Simulation summary

Q: What does DFT-LDA give for In3PSb2 (Imm2)?
A: The volume of the conventional unit cell (Z = 2) is 366.4 Å³.

Task: estimate the GGA-PBEsol result for SnCuSrO4 (I4mm, #107).
Answer: volume of the conventional unit cell 175.2 Å³ and number of atoms in the cell 14